When CoTeBr (#59) is calculated with MVS, the magnetic moment per formula unit is 0.17 μB.
When L10 PtFe is calculated with RPBE, the magnetic moment per formula unit is 3.32 μB.
When RbAg2ZnF8 (#2) is calculated with r2SCAN, the total magnetic moment is 1.00 μB per formula unit.
When Co7Ni (Pmm2) is calculated with WC (remark: another spin order may be lower), the magnetic moment is 11.81 μB per formula unit.